formula; symmetry; method; result
vanadium molybdenum oxide VMoO5; P1; r2SCAN+U+rVV10; magnetization 0.13 T
cesium chromium neptunium sulfide CsCrNpS4; P-1; r2SCAN+rVV10; magnetization 0.37 T
intermetallic SrLa5In3; P-62m; r²SCAN; "magnetization 0.075 T; Fermi-level spin polarization 51 %"
intermetallic Sc2FeAg; P4/mmm; r²SCAN; "magnetization 0.16 T; Fermi-level spin polarization -25 %"